Calculated properties

Q: What does r²SCAN give for Al2CuPd (#123)?
A: The ε_2^inter(3 eV) is 14 and the ε_2^inter(5 eV) is 5.7.